Calculated properties

r2SCAN meta-GGA predicts that Al1 B2 Ir5 La2 (space group P4/mbm, tetragonal) has a closest Ir–B contact distance of 2.27 Å, a closest Ir–Al contact distance of 2.80 Å and a closest La–B contact distance of 2.82 Å.